First-principles data

Crystal & Space group & Case & Functional & Remark & Result \\
\hline
Cmcm TaB(010) on a P6/mmm SrPd$_{5}$(10$\bar{1}$0) substrate & - & - & r²SCAN+rVV10 & - & work per unit area to separate the interface into two free surfaces 5.30 J/m^2; minimum distance across the interface d$_{min}$ 2.32 Å; Φ(film) − Φ(substrate) -0.83 eV \\
Tl$_{5}$SbSe$_{4}$ & #12 & - & r²SCAN+rVV10 & - & shortest Sb–Se bond length 2.86 Å; shortest Tl–Se bond length 2.94 Å \\
Cs$_{2}$Ge$_{2}$S$_{5}$ & #15 & at a temperature of 300 K & r²SCAN+rVV10 & - & median phonon mean free path for heat conduction 16 nm; median speed of heat-carrying phonons 1.3 km s⁻¹; κ-weighted median phonon relaxation time 10 ps \\
CaIn2Te2 & R-3m & - & r²SCAN+rVV10 & - & computed band-gap energy 0.09 eV \\
ZnHfN$_{2}$ & #33 & (001) surface plane & r2SCAN & may be polar & γ$_{surf}$ 1.96 J/m^2 \\
Pd$_{5}$PtZn$_{6}$ & #71 & - & r2SCAN & - & DOS(E$_{F}$) 0.30 per eV per atom \\
C$_{14}$H$_{12}$MnN$_{6}$O$_{6}$ & #14 & - & r²SCAN+rVV10 & - & energy above hull (E$_{hull}$) 207 meV atom⁻¹; cohesive energy (E$_{coh}$) 5.13 eV atom⁻¹; density 1.94 g/cc \\
Y3Au4 & R-3 & - & r2SCAN & - & optical dielectric constant (real part, 633 nm) -9.7; ε$_{2}$ at 633 nm 11 \\
Zr$_{2}$Ti$_{2}$CoIrSi$_{4}$ & #21 & - & MACE-MPA-0 (machine-learned potential) & - & cell volume per atom 15.4 Å^3/atom \\
CsCdHSe$_{2}$ & #67 & - & r²SCAN+rVV10 & - & CBM effective mass 0.25 m_0 \\
YRhC$_{2}$ & #38 & - & r2SCAN & - & n(Y 4d) per atom summed over filled states 1.8; yttrium 4d band centre (filled states only, Fermi level at zero) -3.71 eV; n(Rh 4d) per atom summed over filled states 8.1; rhodium 4d band centre (filled states only, Fermi level at zero) -2.96 eV; n(C 2p) per atom summed over filled states 3.2; carbon 2p band centre (filled states only, Fermi level at zero) -5.34 eV \\
Mg$_{4}$Zn$_{3}$ & #176 & (0001) surface plane, slab thickness = 11.5 Å & optB88-vdW & doubtful: it includes the strain energy of another functional's geometry & γ$_{surf}$ 0.84 J/m^2 \\